We ran r2SCAN+rVV10 on C13H7F4N (P21, no. 4) and found that its electron effective mass along the b axis is 2.0 m₀ and its conduction-band effective mass at 2° from the c axis is 30 m₀.
We ran r2SCAN shifted to the HSE06 gap on NaTlCa2O4 (Imma, no. 74) and found that its absorption threshold for vertical transitions at α = 1 μm⁻¹ is 3.01 eV, its theoretical absorption edge offset above Eg is 0.42 eV, its absorption threshold for vertical transitions at α = 10 μm⁻¹ is 3.67 eV, its direct-transition absorption coefficient α(589 nm) is 0.00 per μm and its ideal solar cell efficiency η (thickness L = 0.5 μm, direct absorption) is 3.7 %.
We ran HISS+SOC on VMoS4 (Pm, no. 6) (lattice fixed to that of ZrMoS4) and found that its theoretical E_gap is 0.0 eV.
When Ru2Al3 (I4/mmm, no. 139) is calculated with r²SCAN, the free-carrier plasma frequency is 4.40 eV, the Fermi velocity vF (rms) is 6.54 ×10⁵ m/s, the resistivity–mean free path product (ρλ) is 16.9 ×10⁻¹⁶ Ω m², the smallest principal plasma frequency is 3.05 eV, the Drude plasma energy (maximum over directions) is 4.94 eV and the best-axis ρλ is 13.8 ×10⁻¹⁶ Ω m².